DFT results

Crystal; Space group; System; Functional; Remark; Result; measured
Li2Mn3NiO8; R-3m; -; r2SCAN+U; -; "shear modulus 73 GPa; Young's modulus 186 GPa"; -
Br3O2Rb4; C2/c; -; r2SCAN+rVV10; -; "electron density of states mass 16 m_e; effective density of conduction states at 300 K 1.6e+21 per cm³; distance to the next conduction band of its spin 0.00 eV; distance to the conduction bottom of the other spin 2.07 eV; hole density of states mass 11 m_e; effective density of valence states at 300 K 9.6e+20 per cm³"; -
AgCoO6Te; Cc; -; r2SCAN+U; -; "gap slope with pressure -8.3 meV/GPa; computed gap slope with log volume 0.85 eV; computed least direct gap slope with log volume 0.62 eV; log moment slope with log volume 0.47; hydrostatic bulk modulus 103 GPa"; -
Mg2InN; Cmcm; -; r2SCAN; -; "unscreened plasma energy of free electrons 3.98 eV; least unscreened plasma energy over polarisations 0.43 eV; lowest plasmon 7.02 eV; sunlight absorbed by an opaque piece 42 %; width of hyperbolic range 1.36 eV"; -
As4BeSn2Zn; I-4; hole-type charge carriers; HSE06 + spin-orbit coupling; -; "highest power factor over relaxation time (with a coefficient of at least 100 microvolt per K, 300 K) 5.8 ×10¹⁰ W/(m K² s); highest power factor over relaxation time (with a coefficient of at least 100 microvolt per K, 600 K) 24 ×10¹⁰ W/(m K² s); highest power factor over relaxation time (with a coefficient of at least 100 microvolt per K, 900 K) 55 ×10¹⁰ W/(m K² s)"; -
ordered Hf0.5Zr0.5O2; Pc; Al_Zr-Sr_Hf complex, atomically ordered alloy; r2SCAN; the host may rearrange around Al_Zr–Sr_Hf(-1); metastable transition level above valence band (-1/-2) 1.10 eV; -
D03 TaW3; -; isolated Pd solute atom; r2SCAN; it replaces W; "heat of solution at saturation 1.57 eV; change of volume -0.1 Å³ per solute atom"; -
Ir4Sb3Te5; R3; -; r2SCAN; -; energy of formation -0.42 eV/atom; -
LaxY1−xIr3B2 (x = 0.733); P6/mmm; configurationally random alloy; r2SCAN; -; "mixing energy 3.9 meV/atom; interaction parameter 0.119 eV per shared site; density 14.56 g/cm³; volume above Vegard's law 0.1 %"; -
InSb-I; -; +1% [110] uniaxial strain; PBEsol; -; "lowest optical phonon at the zone centre (negative if imaginary) 171.8 cm⁻¹; mean lattice thermal conductivity at 300 K 13.63 W/(m K); mean lattice thermal conductivity at 300 K with a single isotope of each element 13.71 W/(m K)"; unstrained InSb (F-43m): thermal conductivity 16 W/(m K) (300 K, lattice part)
Nb4ZnSnC2; P-6m2; -; PET-OMat-S (machine-learned potential); -; "shear modulus (Hill average) 82.73 GPa; Young's modulus (Hill average) 209.2 GPa; elastic constant C11 259.4 GPa; elastic constant C12 88.70 GPa; elastic constant C13 102.8 GPa; elastic constant C33 227.5 GPa"; -
antiperovskite CSc3Sn; -; -; PBEsol + spin-orbit coupling; -; phonon-limited resistivity at 300 K 23.0 μΩ cm; -